Crystal	Symmetry	System	Method	Remark	Result
Ta4CoP	P4/mcc	(100) surface, ending in half a plane of P over Ta	DFT-r2SCAN	-	specific surface energy 2.52 J m-2
RuIrCu	P4/nmm	-	DFT-r2SCAN	-	450 nm reflectance 73 %; 550 nm reflectance 70 %; 633 nm reflectance 72 %; 650 nm reflectance 72 %
Cs2U3OsO12	R-3m	-	DFT-r2SCAN	-	net spin moment 0.00 Bohr magnetons per atom
rhombohedral perovskite LaAlO$_{3}$	-	vacancy–Mg complex (V$_\text{Al}$–Mg$_\text{Al}$)	DFT-r2SCAN	a level of Mg_Al–v_Al may be missing	binding energy (Mg$_\text{Al}^{-}$ + V$_\text{Al}^{3-}$ ⇌ (Mg$_\text{Al}$–V$_\text{Al}$)$^{4-}$, positive means attraction) -0.54 eV
Fe2 In1 Sc1	No. 51	-	DFT-r2SCAN	-	ρλ product along the least favorable axis 49.7 ×10⁻¹⁶ Ω m²
Mn4 N3	No. 139	-	DFT-PBEsol	-	density of states within about 0.2 eV of the Fermi energy 0.787 states/eV per atom; electron spin polarization in an energy window around E$_{F}$ 9.74 %; highest spin moment of any atom 2.348 μ_B
Al1 Ga1 K2 Se4	No. 5	C2 ordering, 100% unlike pairs	DFT-HSE06	-	volume 31.1 Å3/atom
tetragonal palladium sulfide (100) on tetragonal InGaSb$_{2}$(100) [zincblende (110)]	-	-	r2SCAN+rVV10	-	work of separation W$_{sep}$ 1.13 J m-2; minimum atom–atom distance between film and substrate 2.45 Å; interface dipole 0.72 eV
C$_{7}$H$_{4}$NO$_{4}$Rh	No. 14	-	r2SCAN+rVV10	-	energy above the ground-state hull 318 meV per atom; cohesive energy 5.35 eV per atom; mass density 2.33 g/cm3
KTl(HF2)2	I422	-	DFT-r2SCAN	-	m$_{h}$* (ab plane) 1.4 m_0; hole effective mass along the c axis 0.70 m_0
Cd1 Mg2 Te4 Zn1	No. 8	uniaxial strain ε = -1% along [001]	GLLB-SC	-	computed minimum direct band gap 2.465 eV
Sn(AsO4)F	Pnma	electrons	r2SCAN + SOC	-	thermopower S with 1e+18 carriers/cm³ at 600 K -460 μV/K; thermopower S with 1e+19 carriers/cm³ at 600 K -266 μV/K; thermopower S with 1e+20 carriers/cm³ at 600 K -101 μV/K
Co1 La2 Sb1 Zn1	No. 123	-	r2SCAN+rVV10	-	absolute value of the nuclear quadrupole coupling constant of cobalt 183 MHz; Co NQR frequency ν$_{NQR}$ (highest line) 39.3 MHz; main component V$_{zz}$ of the EFG tensor at Zn -16.7 ×10²¹ V/m²; η of the EFG at Zn 0.00; absolute value of the nuclear quadrupole coupling constant of zinc 49.4 MHz; Zn NQR frequency ν$_{NQR}$ (highest line) 14.8 MHz
MoRu3	P-6m2	-	DFT-r2SCAN	-	superconducting energy gap 1.4 meV; relative spread of the superconducting gap 32 %; λ$_{L}$ 38 nm; coherence length ξ 45 nm; electronic specific heat coefficient γ including electron-phonon enhancement 16 mJ/(K² mol of formula units); electronic density of states N(E$_{F}$) for both spin directions 0.96 per eV per atom
Ti1 V1 Zn4	No. 123	-	WC	-	density of states within about 0.2 eV of the Fermi energy 0.574 states/eV per atom
ZrHfGe2Sb2	P4mm	-	rSCAN	-	density of states within about 0.2 eV of the Fermi energy 0.323 states/eV per atom